Calculated properties

formula, space group, theory, result
FePd8Au3, P-1, r2SCAN meta-GGA, absolute local spin moment on Fe including SOC 3.63 μB; absolute local spin moment on Pd including SOC 0.19 μB; total spin magnetic moment with spin-orbit coupling 5.12 μB per formula unit
cubic K4HgPu3O12, Im-3m, r2SCAN meta-GGA, absolute local spin moment on Pu including SOC 1.80 μB; total spin magnetic moment with spin-orbit coupling 5.65 μB per formula unit
trigonal TlSnVI6, P312, r²SCAN+U+rVV10, absolute local spin moment on V including SOC 2.56 μB
monoclinic Ag2Ir3O8, C2/m, r2SCAN meta-GGA, absolute local spin moment on Ir including SOC 0.00 μB